Calculations on BaTm2NiO5 in Immm, orthorhombic with r2SCAN+U yield an energy separation to the next valence band of the same spin of 0.43 eV.
Calculations on electrons in CoAuSe2 in R-3m with r2SCAN with spin–orbit coupling (remark: The undoped crystal's own electrons and holes change the coefficient by 10 μV/K or more up to 10²⁰ per cm³ at 300 K, up to 10²⁰ at 600 K and up to 10²¹ at 900 K, and the second set's often at heavier doping and lower temperature too. Those values hang on the overlap, and on giving electrons and holes the same relaxation time. r2SCAN can close a real gap. HSE06 gives these bands a gap of 0.36 eV) yield a maximum power factor per unit relaxation time (PF/τ) for Seebeck magnitudes ≥ 100 μV/K at 600 K of 49 ×10¹⁰ W/(m K² s).